1L-PdSe$_2$ on a CuZn (110) electrode by r2SCAN+rVV10 (remark: the sheet didn't stay whole) → unrelaxed work of separation 2.473 J/m², spacing 2.108 Å, work function of the contact 4.821 eV, change of vacuum level on adding the sheet 0.178 eV
1L-HfSe$_2$ on an Os (10$\bar{1}$0) electrode by r2SCAN+rVV10 → unrelaxed work of separation 1.310 J/m², spacing 2.267 Å, work function of the contact 5.123 eV, change of vacuum level on adding the sheet -0.216 eV